When trigonal Li2TaIrTe4 (No. 164) (non-spin-polarized) is calculated with r2SCAN meta-GGA, the ρ_calc is 8.15 g/cm^3, the E_coh is 3.96 eV atom⁻¹ and the density of states at the Fermi level is 0.181 per eV per atom.
We ran r2SCAN+U on CaNiGe2O6 (C2/c) and found that its ρ_calc is 4.79 g/cm^3 and its ΔE vs. competing phases is 6 meV per atom.
When trigonal CdGeSeTe (No. 156) is calculated with r2SCAN+D3(BJ), the ρ_calc is 5.494 g/cm^3, the mean nearest-neighbor separation is 2.679 Å, the a is 4.124 Å, the cell length c is 16.07 Å and the Ge-site bond distance averaged over the first neighbor shell is 2.704 Å.
When Sc2AgAu2Zn3 (P-4m2) is calculated with r2SCAN meta-GGA, the ρ_calc is 9.65 g/cm^3.
When NbNi3Se5 (P4/mmm) is calculated with r2SCAN+rVV10, the ρ_calc is 7.22 g/cm^3, the ΔE vs. competing phases is 160 meV per atom, the E_coh is 4.32 eV atom⁻¹ and the density of states at the Fermi level is 0.24 per eV per atom.
When Rb3SiH7 (P4/mbm) is calculated with r2SCAN meta-GGA, the ρ_calc is 2.779 g/cm^3, the mean nearest-neighbor separation is 2.064 Å, the a is 7.771 Å, the cell length c is 5.771 Å and the Rb-site bond distance averaged over the first neighbor shell is 2.901 Å.
We ran r2SCAN meta-GGA on orthorhombic Ac3Os (No. 70) and found that its ρ_calc is 8.64 g/cm^3, its E_coh is 4.75 eV atom⁻¹ and its density of states at the Fermi level is 0.815 per eV per atom.
We ran r2SCAN+rVV10 on amorphous As11Te14Se75 (remark: a learned potential made the glass) and found that its volumetric mass density is 4.567 g/cm^3, its Young's modulus E is 13.5 GPa, its average CN is 2.15, its mean bond distance is 2.453 Å and its formation energy per atom (E_form) is 0.0700 eV atom⁻¹.
When RuSiO4 (I41md) is calculated with r2SCAN meta-GGA, the ρ_calc is 5.83 g/cm^3, the ΔE vs. competing phases is 134 meV per atom and the E_coh is 5.69 eV atom⁻¹.
We ran r2SCAN meta-GGA on orthorhombic HfSnO4 (No. 31) and found that its ρ_calc is 8.10 g/cm^3, its ΔE vs. competing phases is 22 meV per atom and its E_coh is 6.31 eV atom⁻¹.
We ran r2SCAN+rVV10 on amorphous 66.7SiO2·29.2CaO·4.2B2O3 (remark: a learned potential made the glass) and found that its volumetric mass density is 2.534 g/cm^3, its Young's modulus E is 62.613 GPa, its average coordination number of the cations is 4.458, its mean bond distance is 1.888 Å and its formation energy per atom (E_form) is -3.056 eV atom⁻¹.
We ran r2SCAN meta-GGA on tetragonal BaLa (No. 129) and found that its ρ_calc is 4.60 g/cm^3.
When tetragonal Ti2NbSb (No. 123) is calculated with GGA-PBEsol, the ρ_calc is 7.33 g/cm^3, the ΔE vs. competing phases is 10 meV per atom and the density of states at the Fermi level is 0.78 per eV per atom.
We ran r2SCAN meta-GGA on Ba2Cl3F13 (R-3) and found that its ρ_calc is 3.62 g/cm^3 and its E_coh is 2.89 eV atom⁻¹.
We ran r2SCAN+rVV10 on orthorhombic RbLi2(NH2)3 (No. 63) and found that its ρ_calc is 2.04 g/cm^3.
When rhombohedral SrLa2Co (No. 160) is calculated with r2SCAN meta-GGA, the ρ_calc is 4.79 g/cm^3, the ΔE vs. competing phases is 79 meV per atom, the E_coh is 3.56 eV atom⁻¹ and the density of states at the Fermi level is 0.73 per eV per atom.
When orthorhombic Ta2Nb2Pd (No. 69) is calculated with r2SCAN meta-GGA, the ρ_calc is 12.53 g/cm^3, the ΔE vs. competing phases is 40 meV per atom, the E_coh is 6.67 eV atom⁻¹ and the density of states at the Fermi level is 1.06 per eV per atom.
We ran r2SCAN meta-GGA on cubic Na2Pd3P (No. 212) and found that its ρ_calc is 6.71 g/cm^3, its ΔE vs. competing phases is -96 meV per atom, its E_coh is 3.52 eV atom⁻¹ and its density of states at the Fermi level is 0.25 per eV per atom.
We ran r2SCAN meta-GGA on orthorhombic BaPdRhGe2 (No. 22) (I-4m2 ordering) and found that its ρ_calc is 7.429 g/cm^3 and its mean nearest-neighbor separation is 2.658 Å.
We ran r2SCAN meta-GGA on BaMn2P2 (I4/mmm) and found that its ρ_calc is 4.82 g/cm^3, its ΔE vs. competing phases is -225 meV per atom and its E_coh is 4.10 eV atom⁻¹.
We ran r2SCAN meta-GGA on tetragonal Zn3In2N4 (No. 82) and found that its ρ_calc is 6.21 g/cm^3, its ΔE vs. competing phases is 149 meV per atom and its E_coh is 3.06 eV atom⁻¹.
When monoclinic ScGaO3 (No. 12) (non-spin-polarized) is calculated with r2SCAN meta-GGA, the ρ_calc is 4.59 g/cm^3 and the E_coh is 6.05 eV atom⁻¹.
When orthorhombic Au4In3Sb (No. 25) is calculated with r2SCAN meta-GGA, the ρ_calc is 12.1 g/cm^3.
We ran r2SCAN meta-GGA on Sc16Co24Ir7Ag (C2/m) and found that its ρ_calc is 8.57 g/cm^3, its ΔE vs. competing phases is 39 meV per atom, its E_coh is 5.25 eV atom⁻¹ and its density of states at the Fermi level is 0.53 per eV per atom.
We ran r2SCAN+U on monoclinic NiWO4 (No. 13) and found that its ρ_calc is 7.91 g/cm^3 and its ΔE vs. competing phases is -62 meV per atom.
When LiMgPdGa (F-43m) is calculated with r2SCAN+rVV10, the ρ_calc is 5.67 g/cm^3, the ΔE vs. competing phases is 157 meV per atom, the E_coh is 3.12 eV atom⁻¹ and the density of states at the Fermi level is 0.30 per eV per atom.
When orthorhombic PdAg (No. 59) is calculated with r2SCAN meta-GGA, the ρ_calc is 11.07 g/cm^3, the mean nearest-neighbor separation is 2.792 Å, the a is 2.821 Å, the b lattice parameter is 4.667 Å, the cell length c is 4.884 Å and the avg. NN distance at the Pd site (12 neighbors) is 2.830 Å.
When rhombohedral GeAs2Te4 (No. 166) is calculated with r2SCAN+D4, the ρ_calc is 6.29 g/cm^3. When it is measured, the density is 6.26 g/cm³ (trigonal, X-ray density).
We ran r2SCAN meta-GGA on trigonal BaCa2O3 (No. 164) and found that its ρ_calc is 4.64 g/cm^3, its ΔE vs. competing phases is 63 meV per atom and its E_coh is 5.46 eV atom⁻¹.
When Mg2Ni4C (I4/mmm) is calculated with r2SCAN meta-GGA, the ρ_calc is 5.38 g/cm^3, the ΔE vs. competing phases is 230 meV per atom, the E_coh is 4.17 eV atom⁻¹ and the density of states at the Fermi level is 0.55 per eV per atom.
We ran r2SCAN meta-GGA on monoclinic W7Ir (No. 12) and found that its ρ_calc is 19.52 g/cm^3, its mean nearest-neighbor separation is 2.693 Å, its a is 5.483 Å, its b lattice parameter is 8.881 Å, its cell length c is 5.483 Å and its conventional unit cell angle β is 109.5 °.
When Ga4AsPSb2 (R-3m) (2 + 2 superlattice) is calculated with GGA-PBEsol, the ρ_calc is 6.432 g/cm^3, the mean nearest-neighbor separation is 2.658 Å, the a is 3.733 Å, the cell length c is 80.64 Å, the average nearest-neighbor distance around P (CN = 6) is 2.545 Å and the average nearest-neighbor distance around As (CN = 6) is 2.618 Å.